MgCo$_4$Sn (F-43m, #216)
functional: PBEsol
volume of the conventional unit cell: 312.0 Å³
number of atoms in the cell: 24

Mo$_8$Re$_4$PdSb$_2$ (I4/mmm, #139)
functional: r2SCAN
volume of the conventional unit cell: 492.3 Å³
number of formula units Z: 2

BaLaCuO4 (I4mm)
functional: HSE06
remark: doubtful: it relaxed to a cell whose proportions differ from the given one's by over 8%
volume of the conventional unit cell: 197.2 Å³
number of formula units Z: 2

Cs2MgTiTe4 (C2/c)
functional: r2SCAN+rVV10
volume of the conventional unit cell (Z = 8): 2643 Å³
volume per atom: 41.30 Å³